| compound | symmetry | case | method | result |
|---|---|---|---|---|
| Ir₂BaSi₉ | C2/c | - | r2SCAN | principal component of the electric field gradient at the barium site -0.40 ×10²¹ V/m²; size of the Ba NMR quadrupolar coupling CQ 2.28 MHz; highest ν_NQR(Ba) 1.14 MHz |
| (100)-oriented TiNiSi-type NiMnGe surface | - | terminated by Mn over Ni | r2SCAN | outward relaxation of surface Mn atoms relative to the slab center -0.37 Å |
| RhTl₂Rb₂O₆ | C2/m | - | r2SCAN | mean Bader basin volume V_Bader of Rb 24.2 Å3; mean Bader basin volume V_Bader of Tl 17.3 Å3; mean Bader basin volume V_Bader of Rh 10.9 Å3; mean Bader basin volume V_Bader of O 14.3 Å3 |
| DyErO2Br2 | P4mm | - | r²SCAN+rVV10 | minimum erbium–oxygen bond distance d_min 2.19 Å; minimum dysprosium–oxygen bond distance d_min 2.22 Å; minimum dysprosium–bromine bond distance d_min 3.13 Å; minimum erbium–bromine bond distance d_min 3.14 Å |
| Na₂Te₂O₅ | C2/c | - | HSE06 | ion-clamped dielectric constant 3.44; index of refraction 1.86; linear birefringence 0.253; normal-incidence reflectivity from ε∞ 0.090; electronic part of the polarisability (αel) 14.7 Å³ per formula unit |
| Cr₂Li₁₄N₈H | P3̄ | - | r2SCAN | minimum chromium–nitrogen bond distance d_min 1.76 Å; minimum lithium–nitrogen bond distance d_min 2.01 Å; minimum lithium–hydrogen bond distance d_min 2.22 Å |
| delafossite ScCuO₂ | R3̄m | at T = 600 K | r2SCAN | 100 × F_cubic/F_harmonic at classical thermal displacements 27; percentage share of four-phonon interactions in the scattering of heat-conducting phonons 26; percentage of lattice thermal conductivity from wave-like tunnelling 3 |
| Ga₂Mg₂S₅ | P3̄m1 | - | DD-r²SCANH | computed band-gap energy 3.13 eV |